DFT results

compound	symmetry	functional	result
BiCuSCl2	#63	PBE	unit-cell volume (20 atoms) 454.4 Å³
huntite-type HoGa3(BO3)4	-	r2SCAN	unit-cell volume (hexagonal axes) 572.4 Å³; number of atoms in the cell 60
MgRuSn	#47	LDA	volume of the conventional unit cell (3 atoms) 58.63 Å³
PaSbTe	#129	r2SCAN+rVV10	cell volume (Z = 2) 171.1 Å³